{"compound": "NaSr3TaO6", "space_group": "R-3c", "system": "at 600 K", "method": "r2SCAN", "median phonon mean free path for heat conduction [nm]": 14, "v_median of heat-carrying phonons [km s⁻¹]": 2.9, "median τ of heat-carrying phonons [ps]": 3.9}
{"compound": "Sc9Al4N6", "space_group": "C2/m", "method": "r2SCAN", "bulk modulus B_0 [GPa]": 136}
{"compound": "Y3Mg2Ir2PdZn", "space_group": "Amm2", "method": "r2SCAN", "real dielectric function ε_1(633 nm)": -6.2, "Im(ε) at 633 nm": 18}
{"compound": "RbAgPuCl6", "space_group": "P-31c", "method": "r2SCAN+U", "net magnetic moment μ [Bohr magnetons per atom]": 0.44}
{"compound": "PtP2 (100)/tetragonal BaTiO3 (100) heterointerface", "method": "r2SCAN+rVV10 with HSE06 band edges", "band offset VBM(PtP2) − VBM(BaTiO3) [eV]": 2.44, "band offset CBM(PtP2) − CBM(BaTiO3) [eV]": 0.92}
{"compound": "LuTiSbO6", "space_group": "P312", "method": "r2SCAN", "lowest ω_opt(Γ) (< 0 if imaginary) [1/cm]": 102.1, "mean clamped-ion dielectric constant": 4.418, "long-wavelength refractive index n_∞ averaged over polarisation directions": 2.102, "Δn (n_e − n_o)": -0.217}
{"compound": "Mo (110) bonded to SrO (001)", "method": "r2SCAN+rVV10", "remark": "this method failed a lab check: a work of adhesion's change between two substrates", "separation work [J m-2]": 1.20, "metal–substrate work of adhesion W_a (not exceeding 2σ_metal) [J m-2]": 1.20, "Young's contact angle [deg]": 130}
{"compound": "AgSn3Te4", "space_group": "I4/mmm", "method": "r2SCAN+rVV10", "bulk modulus B_0 [GPa]": 52}